Computed values

When MoSi2-type Au2Al is calculated with SCAN+rVV10, the cell volume per atom is 15.8 A^3/atom.

We ran r2SCAN+rVV10 on CuCdAlTe3 (I-42d) and found that its formation energy per atom is -0.42 eV/atom.

When Sr5TeSe4 (I4/m) is calculated with r2SCAN+rVV10, the slope of Eg versus pressure is -51.4 meV/GPa, the computed hydrostatic deformation potential of the gap (dE_g/dlnV) is 2.27 eV, the computed hydrostatic deformation potential of the lowest direct gap (dE/d ln V) is 2.11 eV and the modulus of hydrostatic compression is 44.2 GPa.

We ran DFT-PBEsol on Ga5PAs3Sb (Imm2) and found that its cell volume per atom is 23.2 A^3/atom.

When SnAu2Ca2 (Immm) is calculated with DFT-r2SCAN, the density of states at the Fermi energy is 0.27 per eV per atom.

When TiPt5Ga (P4/mmm) is calculated with DFT-r2SCAN, the formation energy per atom is -0.80 eV/atom.

When C24H20BRb (I-42m) is calculated with r2SCAN + spin-orbit coupling, the spin-orbit-induced spin splitting in the valence band is 0.00 meV and the spin-orbit-induced spin splitting in the conduction band is 0.00 meV.

When CrTiN (P4/nmm) is calculated with DFT-r2SCAN, the absorption cross section per particle volume (C_abs/V) for a small sphere immersed in water, 400 to 700 nm is 13 μm²/μm³ and the absorption cross section per particle volume (C_abs/V) for a small sphere immersed in water, 700 to 1350 nm is 6.8 μm²/μm³.